DFT results

compound & symmetry & theory & result \\
\hline
C$_8$H$_2$Cl$_4$O$_4$ & C2/m, No. 12 & BEEF-vdW & unit cell volume 564.1 Å³; number of formula units Z 2 \\
BaSrIrAl & Cm, No. 8 & HSE06 hybrid DFT & unit cell volume 280.9 Å³; number of atoms in the cell 8 \\
Ta$_2$O$_5$ & Pmmn, No. 59 & revPBE & unit cell volume 200.1 Å³; number of atoms in the cell 14 \\
Sr$_4$PtPd & P$\bar{1}$, No. 2 & GAM & volume of the unit cell (Z = 1) 242.8 Å³ \\